Task: estimate the DFT (r2SCAN) result for (H3O)Na3(SO4)2·H2O [P1].
Answer: conventional cell volume 258.2 Å³ and number of atoms in the cell 20

Q: What does r2SCAN+U give for SrMnGeO5 [Pbam]?
A: The conventional cell volume (32 atoms) is 370.6 Å³.

Q: What does DFT (r2SCAN) give for BaPuF6 [C2]?
A: The conventional cell volume is 685.9 Å³, the number of atoms in the cell is 48 and the volume per atom is 14.29 Å³.

Q: What does DFT (PBEsol) give for MgAl2HfO6 [P-3m1]?
A: The conventional cell volume is 105.0 Å³ and the number of formula units Z is 1.

Task: estimate the DFT (LDA) result for BaSrHfTiO6 [Pmm2].
Answer: conventional cell volume 128.5 Å³ and number of formula units Z 1

Q: What does B3LYP give for scheelite-type BaMoO4?
A: The conventional cell volume (24 atoms) is 418.1 Å³.

Q: What does DFT (PBE) give for Ge [I4/mmm]?
A: The conventional cell volume is 208.0 Å³ and the number of atoms in the cell is 8.

Q: What does DFT (PBEsol) give for NiAu3 [I4/mmm]?
A: The conventional cell volume (8 atoms) is 123.1 Å³.

Task: estimate the DFT (PBE) result for Pt3Zn3TlSn [Amm2].
Answer: conventional cell volume 284.3 Å³ and number of formula units Z 2

Q: What does DFT (r2SCAN) give for Pb3CdS4 [Imma]?
A: The conventional cell volume is 809.1 Å³ and the number of formula units Z is 4.

Q: What does DFT (r2SCAN) give for Ca2NiH4 [Cmmm]?
A: The conventional cell volume is 344.8 Å³ and the number of atoms in the cell is 28.

Q: What does hybrid DFT (HSE06) give for ScCrC2 [P4/nmm]?
A: The conventional cell volume (8 atoms) is 81.95 Å³.

Q: What does vdW-DF-cx give for ScGaN2 [R-3m]?
A: The conventional cell volume (hexagonal axes) is 126.1 Å³, the number of formula units Z is 3 and the volume per atom is 10.51 Å³.

Task: estimate the DFT (r2SCAN) result for Zr5Rh3 [P63/mcm].
Answer: conventional cell volume (16 atoms) 307.5 Å³

Q: What does DFT (PBEsol) give for ZrRuCuZn [Pmmm]?
A: The conventional cell volume (Z = 1) is 58.98 Å³.

Task: estimate the OFR2 result for NiCuAl2 [R3m].
Answer: conventional cell volume (hexagonal axes, Z = 3) 151.5 Å³ and volume per atom 12.63 Å³

Task: estimate the r2SCAN+rVV10 result for K2AgP [Cmcm].
Answer: conventional cell volume 438.7 Å³ and number of atoms in the cell 16

Q: What does DFT (PBE) give for Sc4InN5 [R-3m]?
A: The conventional cell volume (hexagonal axes) is 355.0 Å³, the number of formula units Z is 3 and the volume per atom is 11.83 Å³.

Q: What does PET-OMAD-S (machine-learned potential) give for MnP-type NiSi [Pnma]?
A: The conventional cell volume is 94.61 Å³, the number of formula units Z is 4 and the volume per atom is 11.83 Å³.

Q: What does HSEsol give for sinoite (Si2ON2)?
A: The conventional cell volume is 235.2 Å³, the number of atoms in the cell is 20 and the volume per atom is 11.76 Å³.

Q: What does DFT (PBEsol) give for KCuS [P-6m2]?
A: The conventional cell volume is 63.25 Å³ and the number of atoms in the cell is 3.

Task: estimate the DFT (PBE) result for DyFe2CoGa2 [P6/mmm].
Answer: conventional cell volume 276.7 Å³ and number of atoms in the cell 18

Task: estimate the DFT (r2SCAN) result for Ba2CuZnO4 [P4/mmm].
Answer: conventional cell volume 139.9 Å³ and number of atoms in the cell 8

Q: What does DFT (PBEsol) give for VRhCoIr [Pmmm]?
A: The conventional cell volume (Z = 1) is 50.27 Å³ and the volume per atom is 12.57 Å³.

Task: estimate the r2SCAN+SOC result for Hf3Sn2 [P4/mbm].
Answer: conventional cell volume 219.6 Å³ and number of atoms in the cell 10

Q: What does DFT (PBEsol) give for Zn3P2 [Pn-3m]?
A: The conventional cell volume is 177.4 Å³ and the number of formula units Z is 2.

Q: What does DFT (r2SCAN) give for SrB6 [Pm-3m]?
A: The conventional cell volume (7 atoms) is 73.59 Å³ and the volume per atom is 10.51 Å³.

Task: estimate the DFT (PBE) result for RhSn4 [I4/mmm].
Answer: conventional cell volume 252.5 Å³ and number of formula units Z 2

Task: estimate the DFT (PBEsol) result for HfSnSi2O8 [I-4m2].
Answer: conventional cell volume 256.9 Å³ and number of formula units Z 2

Task: estimate the r2SCAN+U result for Ba2NiTiO6 [P-3m1].
Answer: conventional cell volume 139.9 Å³ and number of formula units Z 1

Q: What does DFT (r2SCAN) give for LiMg2PS [R3m]?
A: The conventional cell volume (hexagonal axes) is 304.3 Å³, the number of atoms in the cell is 15 and the volume per atom is 20.29 Å³.

Task: estimate the PET-OMat-S (machine-learned potential) result for cubic GeSe.
Answer: conventional cell volume (8 atoms) 182.3 Å³ and volume per atom 22.79 Å³